Computed values

HSE06 run on Nb3V (P4/mmm, #123) finished: unit cell volume (4 atoms) = 66.91 Å³
PBEsol run on AlFe2B2 MAB phase (remark: doubtful: it relaxed to a cell whose proportions differ from the given one's by over 8%) finished: cell volume = 88.77 Å³, number of atoms in the cell = 10
r2SCAN run on Pt2SmGe2 (P4/nmm, #129) finished: volume of the unit cell = 187.2 Å³, number of formula units Z = 2
AM05 run on ZnCuYLa (F-43m, #216) finished: volume of the conventional unit cell (16 atoms) = 359.2 Å³, volume per atom = 22.45 Å³
PBEsol run on Pb4AlCu3Ca2 (P-4m2, #115) finished: volume of the unit cell (Z = 1) = 228.5 Å³
HSE12s+SOC run on Ni5SnP (P4/mmm) finished: volume of the conventional unit cell = 83.56 Å³, number of formula units Z = 1, volume per atom = 11.94 Å³
rMS-RPBEl run on Zr3Cu2AuAl3 (P-62m) finished: unit cell volume = 155.7 Å³, number of atoms in the cell = 9
PBE+D3(BJ) run on Bi2BrI5 (Cm, #8) finished: cell volume V = 661.9 Å³, number of formula units Z = 2
PBEsol run on LuCa3NP2 (Immm, #71) finished: unit cell volume (14 atoms) = 295.4 Å³, volume per atom = 21.10 Å³
PBEsol run on CsCl-type AgLi finished: unit cell volume = 30.10 Å³, number of formula units Z = 1
r2SCAN+rVV10 run on AcMgSnH (P3m1) finished: conventional cell volume (4 atoms) = 91.04 Å³
r2SCAN run on CrHfC (P-62m, #189) finished: volume of the unit cell (9 atoms) = 105.4 Å³
PBE run on CsKF2 (P4/mmm) finished: unit cell volume = 101.1 Å³, number of formula units Z = 1
MACE-MPA-0+D3(BJ) (machine-learned potential) run on delafossite InCuO2 (R-3m, #166) finished: unit cell volume (hexagonal axes, Z = 3) = 168.5 Å³, volume per atom = 14.04 Å³
PBE+U run on Fe2CaSi4O12 (C2, #5) finished: unit cell volume (38 atoms) = 445.4 Å³, volume per atom = 11.72 Å³
PBE0 run on HfSiO4 (P6422, #181) finished: unit-cell volume (Z = 3) = 338.4 Å³
SevenNet-0 (machine-learned potential) run on Ni7RuGe4 (P-3m1, #164) finished: unit cell volume = 146.1 Å³, number of formula units Z = 1
r2SCAN run on alpha-SmB3O6 finished: cell volume (Z = 4) = 395.6 Å³, volume per atom = 9.890 Å³
PBEsol run on V3CaO8 (P21/m, #11) finished: volume of the unit cell (Z = 2) = 294.1 Å³, volume per atom = 12.25 Å³
r2SCAN run on TiGe2O6 (C2) finished: cell volume (18 atoms) = 271.8 Å³
SevenNet-l3i5 (machine-learned potential) run on RuTlCsH6 (F-43m, #216) finished: unit-cell volume (36 atoms) = 623.3 Å³, volume per atom = 17.31 Å³
PBE run on Dy5Ge3As (P63/mcm, #193) finished: unit cell volume = 436.3 Å³, number of atoms in the cell = 18
r2SCAN+rVV10 run on Bi3Ni4La4Sb5 (P-4m2, #115) finished: unit cell volume (Z = 1) = 399.2 Å³, volume per atom = 24.95 Å³
r2SCAN+SOC run on SrCd2PtPb (I4mm) finished: volume of the unit cell (10 atoms) = 257.4 Å³